SrLa$_{2}$ (I4/mmm) | MACE-MPA-0 (machine-learned potential) | unit-cell volume (Z = 2): 251.6 Å³
Fe$_{3}$CoPd$_{3}$ (Cm) | DFT (PBEsol) | conventional cell volume (Z = 2): 179.5 Å³
TaRu (Cmmm) | r²SCAN-L | unit cell volume (Z = 4): 127.5 Å³
Pt3AuHgIn (C2/m) | DFT (r2SCAN) | conventional cell volume: 824.6 Å³ | number of atoms in the cell: 48
Ga$_{5}$PAs$_{4}$ (I$\bar{4}$m2) | PET-MAD-S 1.6 (machine-learned potential) | cell volume V: 445.6 Å³ | number of formula units Z: 2
Li$_{4}$BeTeBr$_{4}$ (P3m1) | DFT (r2SCAN) | conventional cell volume: 244.2 Å³ | number of formula units Z: 1 | volume per atom: 24.42 Å³
CsSnBr$_{3}$ (I4/mcm) | HISS | unit cell volume (Z = 4): 782.1 Å³
CuGaCl$_{4}$ (P2/m) | PBE+D3(BJ) | volume of the unit cell (Z = 1): 126.5 Å³
W2AlC (Cm) | r²SCAN+SOC | unit cell volume (8 atoms): 104.3 Å³
MoAs$_{2}$ (I4/mmm) | PBE+D3(BJ) | unit cell volume (Z = 2): 94.05 Å³
AlSiSe$_{3}$ (P$\bar{3}$1m) | r²SCAN+rVV10 | unit cell volume: 228.0 Å³ | number of atoms in the cell: 10 | volume per atom: 22.80 Å³
MoAl$_{2}$ (Pmmn) | hybrid DFT (HSE06) | conventional cell volume (6 atoms): 91.74 Å³ | volume per atom: 15.29 Å³
SiSn (P$\bar{6}$m2) | GFN1-xTB (tight binding) | unit cell volume: 109.0 Å³ | number of formula units Z: 2 | volume per atom: 27.25 Å³
ilmenite-type MgMnO$_{3}$ | r²SCAN+U | conventional cell volume (hexagonal axes, 30 atoms): 290.1 Å³ | volume per atom: 9.670 Å³
Sr$_{2}$Pb (Pnma) | DFT (r2SCAN) | cell volume V (Z = 4): 469.4 Å³
Th$_{2}$Sc (Immm) | DFT (r2SCAN) | volume of the unit cell: 178.0 Å³ | number of atoms in the cell: 6 | volume per atom: 29.66 Å³